DFT results

Q: What does r²SCAN+rVV10 give for Mg2Ga2Se5 (P-3m1)?
A: The hole mass (in the ab plane) is 1.2 m_e.

Task: estimate the r²SCAN+rVV10 result for CuInHfTe₂Se (#63).
Answer: hole mass (along b) 0.14 m_e, hole mass (along c) 0.23 m_e and hole mass (along a) 0.34 m_e